BaTlBi [P3m1] / r2SCAN+rVV10 / electron occupation of the 5p subshell per barium atom 5.9 / barycentre of the filled part of the Ba 5p band referenced to the valence band edge E<sub>v</sub> -13.96 eV / electron occupation of the 6s subshell per thallium atom 1.7 / barycentre of the filled part of the Tl 6s band referenced to the valence band edge E<sub>v</sub> -6.05 eV / electron occupation of the 6p subshell per thallium atom 2.0 / electron occupation of the 6s subshell per bismuth atom 1.7
cubic TlBr(110) on a tetragonal CuInS<sub>2</sub>(110) substrate / r2SCAN+rVV10 with HSE06 band edges / band offset VBM(TlBr) − VBM(CuInS<sub>2</sub>) -0.801 eV / band offset CBM(TlBr) − CBM(CuInS<sub>2</sub>) -0.139 eV
NbNiAl2 [P4/mmm] / r²SCAN / shear elastic modulus 84.9 GPa / modulus of elasticity 217 GPa / Poisson's ratio σ 0.28 / crystallographic density D<sub>x</sub> 6.03 g/cm^3 / K 164 GPa / universal anisotropy factor A<sub>U</sub> 0.74
Mg2Pd2In [P4/mbm] / r²SCAN / main component V<sub>zz</sub> of the EFG tensor at Mg 1.12 ×10²¹ V/m² / (V<sub>xx</sub> − V<sub>yy</sub>)/V<sub>zz</sub> at the Mg site 0.35 / Mg quadrupolar coupling constant C<sub>Q</sub> (absolute value) 5.37 MHz / Mg NQR frequency ν<sub>NQR</sub> (highest line) 1.57 MHz / main component V<sub>zz</sub> of the EFG tensor at Pd 1.23 ×10²¹ V/m² / (V<sub>xx</sub> − V<sub>yy</sub>)/V<sub>zz</sub> at the Pd site 0.45
orthorhombic RuV<sub>5</sub>Ta<sub>6</sub> [Immm] / r²SCAN / total spin magnetic moment with spin-orbit coupling 0.34 μB per formula unit
tetragonal Zn<sub>2</sub>AuMg [I4/mmm] / GGA-PBEsol (remark: without LO-TO splitting) / highest-frequency Γ mode without LO–TO splitting 267 cm⁻¹
Hf4Fe3Ni [Pmmm] / r²SCAN / N_5d(E<sub>F</sub>) of Hf in states/(eV·Hf atom) 0.34 / N_3d(E<sub>F</sub>) of Fe in states/(eV·Fe atom) 0.44 / N_3d(E<sub>F</sub>) of Ni in states/(eV·Ni atom) 0.34
barysilite-type Pb<sub>3</sub>Si<sub>2</sub>O<sub>7</sub> / r²SCAN / electron effective mass m* 1.60 m_e
Cs2RbBAs2 [C2/c] / r2SCAN+rVV10 shifted to the HSE06 gap / n(589 nm) at 52° from c 2.16 / RI at 589 nm (along b) 2.16 / n (λ = 589 nm, E at 31° to a) 3.26
Pb<sub>0.75</sub>Ni<sub>0.25</sub>S [Fm-3m], chemically disordered alloy / r2SCAN+rVV10 (remark: The cell didn't keep the structure that is given, since its atoms lie 0.40 Å (rms) from their sites, so its values are those of a distorted form) / cell volume per atom 23.9 Å3/atom
hexagonal PbI<sub>2</sub>(0001) [4H polytype] grown on monoclinic As<sub>2</sub>Te<sub>3</sub>(001) / r2SCAN+rVV10 / ideal work of separation (W<sub>sep</sub>) 0.216 J m⁻² / shortest film–substrate distance 3.66 angstrom / interface dipole Δ -0.114 eV
triclinic AuFeSr<sub>2</sub>S<sub>4</sub> [P-1] / r²SCAN / highest magnetic moment on any atom 3.39 μB / saturation magnetization 0.00 T / ferromagnetic stabilization energy relative to the lowest competing magnetic order -463 meV per magnetic atom
tetragonal Zn<sub>4</sub>CuNi<sub>2</sub> [I4/mmm] / GGA-PBEsol / mean density of states in a window of roughly ±0.2 eV centred on E<sub>F</sub> 0.328 states/eV per atom / G<sub>VRH</sub> 35.46 GPa / Young's modulus (Voigt–Reuss–Hill average) 97.79 GPa / elastic stiffness constant C<sub>11</sub> 141.1 GPa / elastic stiffness constant C<sub>12</sub> 135.2 GPa / elastic stiffness constant C<sub>13</sub> 122.0 GPa
C26H36N2O10Zn [C2] / r2SCAN+rVV10 / first-neighbor distance r(H–O) 0.98 angstrom / first-neighbor distance r(N–H) 1.01 angstrom / first-neighbor distance r(H–C) 1.08 angstrom / first-neighbor distance r(C–O) 1.22 angstrom / nearest-neighbour spacing d(C–C) 1.39 angstrom / first-neighbor distance r(Zn–O) 1.91 angstrom
triclinic Ga<sub>11</sub>O<sub>15</sub>N [P1] / r²SCAN / Pugh ratio (K/G) 2.20 / longitudinal sound velocity v<sub>L</sub> 7.23 km/s / transverse speed of sound 3.85 km/s / average sound velocity 4.30 km/s / Debye temp. 587 K / minimum lattice thermal conductivity 1.7 W/(m K)
trigonal NiMn<sub>2</sub>O<sub>8</sub> [P-3], spins up-up-down / HSE / calculated energy gap 1.97 eV
tetragonal AuPd<sub>15</sub>Mn<sub>4</sub> [P4/mmm] / r²SCAN / electron occupation of the 3d subshell per manganese atom 5.4 / manganese 3d band centre (filled states only, Fermi level at zero) -2.89 eV / electron occupation of the 4d subshell per palladium atom 9.4 / palladium 4d band centre (filled states only, Fermi level at zero) -2.61 eV / electron occupation of the 5d subshell per gold atom 9.7 / gold 5d band centre (filled states only, Fermi level at zero) -4.13 eV
monoclinic Ni<sub>4</sub>Ti<sub>2</sub>HfAs<sub>4</sub> [Pm] / HSE06 with spin–orbit coupling / thermoelectric power of the undoped crystal at 300 K -3 μV/K / thermoelectric power of the undoped crystal at 600 K -1 μV/K / thermoelectric power of the undoped crystal at 900 K 2 μV/K
rhombohedral Ga<sub>2</sub>HgSe<sub>2</sub> [R-3m] / r2SCAN+rVV10 (remark: At 298 K the displacement of Hg is too large for harmonic theory to hold) / largest phonon frequency in the Brillouin zone 311 cm⁻¹ / phonon band center 135 cm⁻¹ / Θ<sub>D</sub> from the first moment of the phonon DOS 259 K / largest phonon band gap 54 cm⁻¹ / zero-point vibrational energy 25.1 meV/atom / constant-volume specific heat capacity at 298 K 0.238 J/(g K)
rhombohedral Al<sub>4</sub>Pt<sub>3</sub>Co [R3], at 1.5 GPa / GGA-PBEsol / lowest q = 0 optical phonon frequency ν<sub>opt</sub> (minus sign if imaginary) 99.53 cm⁻¹
rhombohedral PuCr<sub>4</sub>Se<sub>8</sub> [R-3m] / r²SCAN / net spin moment 1.23 μB per atom
orthorhombic CdPb<sub>3</sub>Se<sub>4</sub> [Amm2], at 2 GPa / M08-SO / calculated energy gap 2.58 eV
rhombohedral AcTl<sub>2</sub>CsCl<sub>6</sub> [R3] / r2SCAN+rVV10 / E_above_hull 94 meV/atom / E<sub>coh</sub> 3.78 eV/atom / crystallographic density D<sub>x</sub> 4.46 g/cm^3 / formation energy with SOC -2.018 eV/atom
Sc2Fe3Si [P63/mmc] / r²SCAN / relative change in cell parameter a (%) for a relative volume change of 1% 0.32 / percent change in lattice parameter c per 1% change in volume 0.36